Simulation summary

crystal	space group	system	functional	remark	result
(H3O)C2O2Cl3·5H2O	P-1	-	r2SCAN+rVV10	-	density-of-states mass of conduction electrons 15 m_0; CB effective density of states at 300 K 1.5e+21 per cm³; ΔE to next CB 0.21 eV; m_h 27 m_0; density-of-states mass m_d* for holes 15 m_0; effective valence band density of states (300 K) 1.5e+21 per cm³
La23.3Si8.6Hf3.4Al2.3O62.4 glass	-	-	r2SCAN+rVV10	a learned potential made the glass	constant-volume specific heat (harmonic approximation, 500 K) 0.432 J g⁻¹ K⁻¹; constant-volume specific heat (harmonic approximation, 600 K) 0.447 J g⁻¹ K⁻¹
SrLaGe4	I-4m2	-	r2SCAN+D3(BJ)	-	N(E) within ~0.2 eV of E_F 0.337 states/eV per atom
potassium niobium oxide KNb3O8	Cmcm	Ba-for-K substitution (Ba_K)	r2SCAN with HSE06 band edges	further charges may be stable	unpaired electron number in the q = +1 state 0.00; unpaired electron number in the q = 0 state 1